DFT results

| crystal | symmetry | case | method | remark | ΔE_sub [eV] |
|---|---|---|---|---|---|
| MgRh2Pt | P4/mmm | palladium-for-rhodium substitution, substituted fraction x = 1/16 | PET-OMat-S (machine-learned potential) | - | -0.36 |
| CaSi2O5 | P-1 | V substituting for Si (site 5 of 5), 1 in 8 | MS1 | doubtful: it includes the strain energy of another functional's geometry | 1.74 |
| Sc4Ge3 | I-43d | silicon-for-germanium substitution, substituted fraction x = 1/12 | HSE | - | 0.31 |
| MgAuZn2 | I4/mmm | Al substituting for Zn, 1 in 16 | r²SCAN | - | 0.31 |
| YZnSn | P63/mmc | indium-for-tin substitution, substituted fraction x = 1/12 | r²SCAN | doubtful | 0.35 |
| MgMoPd6 | P4/mmm | cobalt-for-palladium substitution (next to 4 Mo and 8 Pd), substituted fraction x = 1/24 | GGA-PBEsol | - | 0.41 |
| Hf5Te4 | I4/m | calcium-for-hafnium substitution (13-fold site), substituted fraction x = 1/15 | optB88-vdW | doubtful: it includes the strain energy of another functional's geometry | -0.47 |
| Cs3KS2 | P-4m2 | Bi substituting for S, 1 in 8 | GGA-PBEsol | - | 3.02 |